DFT results

| formula | symmetry | theory | result |
|---|---|---|---|
| CuSc6I10 | P-1, #2 | r2SCAN+rVV10 | closest Cu–Sc contact distance 2.53 Å; closest Sc–I contact distance 2.86 Å |
| SrSnTe2 | P21/c, #14 | r2SCAN+rVV10 | closest Sn–Te contact distance 3.02 Å; closest Sr–Te contact distance 3.28 Å |
| YZnAl | P-6m2, #187 | r²SCAN | closest Zn–Al contact distance 2.57 Å; closest Y–Zn contact distance 3.14 Å |
| Nb3Br7Cl | P3m1, #156 | r2SCAN+rVV10 | closest Nb–Cl contact distance 2.44 Å; closest Nb–Br contact distance 2.57 Å |
| LaY14Sc | P4/mmm, #123 | r²SCAN | closest Y–Sc contact distance 3.56 Å; d_NN(Y–Y) 3.57 Å; closest La–Y contact distance 3.62 Å |
| AlPS4 | P21/c | r2SCAN+rVV10 | closest P–S contact distance 2.05 Å; closest Al–S contact distance 2.26 Å |
| BaSr2Al | P4mm, #99 | r²SCAN | closest Sr–Al contact distance 3.42 Å; closest Ba–Al contact distance 3.59 Å; d_NN(Sr–Sr) 4.08 Å |
| Tl3YPu2Te6 | C2/m | r2SCAN+rVV10 | closest Y–Te contact distance 3.09 Å; closest Pu–Te contact distance 3.14 Å; closest Tl–Te contact distance 3.43 Å |